Computed values

[r2SCAN+rVV10] monoclinic BiRbP₂S₆ [P2₁]: unit cell volume = 498.4 Å³, number of formula units Z = 2, volume per atom = 24.92 Å³
[r²SCAN] vacancy-ordered double perovskite HfCs₂I₆: cell volume = 1646 Å³, number of atoms in the cell = 36
[PBE] Al2GaP3 [Cmc21]: cell volume = 500.7 Å³, number of formula units Z = 4, volume per atom = 20.86 Å³
[PBEsol] trigonal magnesium cadmium zinc selenide MgCdZn₈Se₁₀ [P3m1]: volume of the conventional unit cell = 465.2 Å³, number of formula units Z = 1